DFT results

tetragonal Fe3Ni [No. 123]
functional: r2SCAN
energy above hull: 27 meV/atom
cohesive energy: 4.70 eV/atom
states at Fermi level: 0.78 per eV per atom
unenhanced Sommerfeld coefficient: 7.32 mJ/(mol K²)
density: 8.10 g/cm³

orthorhombic BaCaGa3 [No. 63]
functional: r²SCAN+rVV10
energy above hull: 50 meV/atom
cohesive energy: 3.22 eV/atom
states at Fermi level: 0.59 per eV per atom
unenhanced Sommerfeld coefficient: 6.95 mJ/(mol K²)
density: 4.64 g/cm³

cubic TaNiIrAl [No. 216]
functional: r2SCAN
energy above hull: 82 meV/atom
cohesive energy: 6.46 eV/atom
states at Fermi level: 0.62 per eV per atom
unenhanced Sommerfeld coefficient: 5.80 mJ/(mol K²)
density: 13.33 g/cm³
formation energy with spin-orbit coupling: -0.628 eV/atom

cubic dicalcium nitride (Ca2N) [No. 227]
functional: r2SCAN
energy above hull: 17 meV/atom
cohesive energy: 3.87 eV/atom
states at Fermi level: 0.06 per eV per atom
unenhanced Sommerfeld coefficient: 0.42 mJ/(mol K²)
density: 2.26 g/cm³

tetragonal La2Bi2OS4F [No. 115]
functional: r2SCAN
energy above hull: 56 meV/atom
cohesive energy: 4.82 eV/atom
states at Fermi level: 0.26 per eV per atom
unenhanced Sommerfeld coefficient: 6.1 mJ/(mol K²)
density: 6.46 g/cm³
formation energy with spin-orbit coupling: -2.004 eV/atom

monoclinic Mn5S8 [No. 12]
functional: r2SCAN
energy above hull: 36 meV/atom
cohesive energy: 3.91 eV/atom
states at Fermi level: 0.36 per eV per atom
unenhanced Sommerfeld coefficient: 11.2 mJ/(mol K²)
density: 3.70 g/cm³

tetragonal rubidium tetrachlorochromate(II) (Rb2CrCl4) [No. 139]
functional: r²SCAN+U+rVV10
energy above hull: 11 meV/atom
states at Fermi level: 0.10 per eV per atom
unenhanced Sommerfeld coefficient: 1.68 mJ/(mol K²)
density: 3.06 g/cm³
measured: Rb2CrCl4 (phase not stated): density 2.91 g/cm³

hexagonal LaPdPt3B [No. 191]
functional: r2SCAN
energy above hull: 0.0 meV/atom
cohesive energy: 6.08 eV/atom
states at Fermi level: 0.32 per eV per atom
unenhanced Sommerfeld coefficient: 4.50 mJ/(mol K²)
density: 13.94 g/cm³
formation energy with spin-orbit coupling: -0.850 eV/atom

MnAu6Zn5 [P2/m]
functional: r2SCAN
energy above hull: 10 meV/atom
cohesive energy: 2.83 eV/atom
states at Fermi level: 0.27 per eV per atom
unenhanced Sommerfeld coefficient: 7.7 mJ/(mol K²)
density: 13.72 g/cm³
formation energy with spin-orbit coupling: -0.249 eV/atom

BaAu2Zn3 [P6/mmm]
functional: r2SCAN
energy above hull: 86 meV/atom
cohesive energy: 2.62 eV/atom
states at Fermi level: 0.45 per eV per atom
unenhanced Sommerfeld coefficient: 6.42 mJ/(mol K²)
density: 9.65 g/cm³
formation energy with spin-orbit coupling: -0.411 eV/atom

orthorhombic HfTiB3 [No. 63]
functional: r2SCAN
energy above hull: 59 meV/atom
cohesive energy: 6.86 eV/atom
states at Fermi level: 0.35 per eV per atom
unenhanced Sommerfeld coefficient: 4.10 mJ/(mol K²)
density: 8.36 g/cm³
formation energy with spin-orbit coupling: -0.942 eV/atom

tetragonal Ni9SbAs2 [No. 123]
functional: r2SCAN
energy above hull: 72 meV/atom
cohesive energy: 4.28 eV/atom
states at Fermi level: 0.82 per eV per atom
unenhanced Sommerfeld coefficient: 23.2 mJ/(mol K²)
density: 9.43 g/cm³
formation energy with spin-orbit coupling: -0.096 eV/atom

Eu2O2Br [C2/m]
functional: r2SCAN
energy above hull: 39 meV/atom
cohesive energy: 5.29 eV/atom
states at Fermi level: 1.44 per eV per atom
unenhanced Sommerfeld coefficient: 17.00 mJ/(mol K²)
density: 6.66 g/cm³

monoclinic Ba3Pd2Zn4 [No. 12]
functional: r2SCAN
energy above hull: 46 meV/atom
cohesive energy: 2.64 eV/atom
states at Fermi level: 0.57 per eV per atom
unenhanced Sommerfeld coefficient: 12.15 mJ/(mol K²)
density: 6.17 g/cm³

C1b MnAuSb
functional: r2SCAN
energy above hull: 35 meV/atom
cohesive energy: 3.26 eV/atom
states at Fermi level: 0.06 per eV per atom
unenhanced Sommerfeld coefficient: 0.45 mJ/(mol K²)
density: 9.40 g/cm³
formation energy with spin-orbit coupling: -0.218 eV/atom

tetragonal Ti4CrSb2 [No. 140]
functional: r2SCAN
energy above hull: 91 meV/atom
cohesive energy: 4.28 eV/atom
states at Fermi level: 0.28 per eV per atom
unenhanced Sommerfeld coefficient: 4.69 mJ/(mol K²)
density: 6.04 g/cm³
formation energy with spin-orbit coupling: -0.381 eV/atom